First-principles data

LaFeAl2O6 (space group Fm-3m); SevenNet-l3i5 (machine-learned potential) (remark: not the ground state); conventional cell volume (Z = 4): 416.9 Å³
trigonal NbMo<sub>7</sub>C<sub>4</sub> (space group P3m1, No. 156); r²SCAN+D3(BJ)-ATM; conventional cell volume: 150.9 Å³; number of formula units Z: 1; volume per atom: 12.57 Å³
Cu2CdSnSeS3 (space group Cm); DFT-r2SCAN; conventional cell volume (Z = 2): 351.8 Å³
tetragonal In<sub>2</sub>SbSe (space group P4/mmm, No. 123); DFT-r2SCAN; conventional cell volume: 106.1 Å³; number of formula units Z: 1
WP4 (space group C2/c); DFT-r2SCAN; conventional cell volume: 325.6 Å³; number of formula units Z: 4; volume per atom: 16.28 Å³
BaMg2Sb2 (space group P-3m1); rev-vdW-DF2; conventional cell volume: 166.4 Å³; number of formula units Z: 1
Na4Ba5Pd5 (space group Pm); DFT-PBEsol; conventional cell volume: 454.6 Å³; number of formula units Z: 1
orthorhombic NiPdSn<sub>2</sub>O<sub>8</sub> (space group Imm2, No. 44); PET-MAD-S 1.6 (machine-learned potential); conventional cell volume (24 atoms): 261.7 Å³; volume per atom: 10.91 Å³
trigonal LiSbTeO<sub>6</sub> (space group P-31c, No. 163); DFT-r2SCAN; conventional cell volume: 219.8 Å³; number of atoms in the cell: 18
tetragonal LaBiAl<sub>2</sub>O<sub>6</sub> (space group P4/mmm, No. 123); DFT-PBE; conventional cell volume: 110.3 Å³; number of formula units Z: 1; volume per atom: 11.03 Å³
tetragonal V<sub>2</sub>CoRu (space group P4/mmm, No. 123); HSEsol; conventional cell volume (4 atoms): 49.80 Å³
hexagonal Zr<sub>4</sub>AlC<sub>3</sub> (space group P6<sub>3</sub>/mmc, No. 194); DFT-r2SCAN; conventional cell volume (Z = 2): 244.5 Å³
double perovskite Ba<sub>2</sub>YTaO<sub>6</sub> (space group Fm-3m, No. 225); DFT-PBE; conventional cell volume (40 atoms): 616.6 Å³
trigonal CaBe<sub>2</sub>Ge<sub>2</sub> (space group P-3m1, No. 164); DFT-r2SCAN; conventional cell volume: 89.80 Å³; number of formula units Z: 1
TiPd3 (space group I4/mmm); DFT-r2SCAN; conventional cell volume (8 atoms): 118.7 Å³
wurtzite SnC; PET-OMat-S (machine-learned potential); conventional cell volume (4 atoms): 65.55 Å³
Si7Ge4Sn3 (space group Cm); PET-MAD-S 1.6 (machine-learned potential); conventional cell volume (28 atoms): 665.0 Å³; volume per atom: 23.75 Å³
ZrTi2SnC (space group P4/mmm); DFT-r2SCAN; conventional cell volume: 82.75 Å³; number of atoms in the cell: 5
MoSi2-type HfPd<sub>2</sub>; DFT-r2SCAN; conventional cell volume: 100.7 Å³; number of atoms in the cell: 6
hawleyite (CdS); DFT-PBEsol; conventional cell volume: 198.6 Å³; number of formula units Z: 4
In (space group Im-3m); DFT-r2SCAN; conventional cell volume (2 atoms): 52.75 Å³
rhombohedral ordered Cs<sub>0.5</sub>Li<sub>0.5</sub>YGeS<sub>3</sub> (space group R-3, No. 148); r²SCAN+rVV10; conventional cell volume (hexagonal axes, 36 atoms): 974.5 Å³
Ca3GeO (space group Imma); SG4; conventional cell volume: 411.8 Å³; number of formula units Z: 4
CuPd2F6 (space group P21/c); r²SCAN+rVV10; conventional cell volume: 230.2 Å³; number of formula units Z: 2
rhombohedral YPdAu<sub>4</sub> (space group R3m, No. 160); r²SCAN-L; conventional cell volume (hexagonal axes, 18 atoms): 348.7 Å³
tetragonal LaYAl<sub>2</sub>O<sub>6</sub> (space group P4/mmm, No. 123); DFT (LDA); conventional cell volume: 100.5 Å³; number of formula units Z: 1
rhombohedral BiAsTe<sub>3</sub> (space group R3m, No. 160); PET-OMAD-S+D3(BJ) (machine-learned potential); conventional cell volume (hexagonal axes, 15 atoms): 424.2 Å³
zinc-blende CuF; DFT-r2SCAN; conventional cell volume (Z = 4): 109.7 Å³
tetragonal ZnGaAlO<sub>4</sub> (space group I-4, No. 82); DFT-HSE06; conventional cell volume: 175.2 Å³; number of formula units Z: 2
triclinic Ba<sub>2</sub>NiPdO<sub>5</sub> (space group P-1, No. 2); r²SCAN+U; conventional cell volume: 1112 Å³; number of atoms in the cell: 72; volume per atom: 15.44 Å³
trigonal Sn<sub>3</sub>S<sub>2</sub>Te (space group P-3m1, No. 164); DFT-r2SCAN; conventional cell volume (Z = 2): 322.9 Å³; volume per atom: 26.91 Å³
Mg3Pt12Bi (space group P4/mmm); DFT-r2SCAN; conventional cell volume (Z = 1): 252.0 Å³